Computed values

Within r2SCAN, orthorhombic gadolinium bismuth vanadium oxide (GdBi3V4O16) (C222) is found to have a theoretical band gap of 3.0 eV. Within HSE06, NbMnRhGa (F-43m) is found to have a theoretical band gap of 0.0 eV. Within HSE06, monoclinic CsV(PO4)2 (C2/m) is found to have a theoretical band gap of 2.3 eV. Within HSE06, rhombohedral barium thorium antimonide (BaThSb2) (R-3m) is found to have a theoretical band gap of 0.3 eV.